DFT results

With r²SCAN+U, we obtain for LiCrV2O4 in C2/c (remark: the magnetic order is undecided) a net magnetic moment μ of 0.00 Bohr magnetons per atom.
Calculations on HgZn(SCN)4 in I-4 with r2SCAN yield a net magnetic moment μ of 0.00 Bohr magnetons per atom.
Calculations on Ba4 O12 Sn3 Ti1 in Im-3m with HSE06 yield a net magnetic moment μ of 0.00 Bohr magnetons per atom.
Calculations on TiCr2 in P6/mmm with r2SCAN yield a net magnetic moment μ of 0.00 Bohr magnetons per atom.
With r2SCAN, we obtain for LaB4C2 in I4/mmm a net magnetic moment μ of 0.00 Bohr magnetons per atom.
Calculations on Na2CaPt in Cmcm with r2SCAN yield a net magnetic moment μ of 0.00 Bohr magnetons per atom.
Calculations on Al1 Cs1 Hg1 Te3 in C2/m with r²SCAN+rVV10 yield a net magnetic moment μ of 0.00 Bohr magnetons per atom.
Calculations on C2 Pt1 Rb2 in P-3m1 with r²SCAN+rVV10 yield a net magnetic moment μ of 0.00 Bohr magnetons per atom.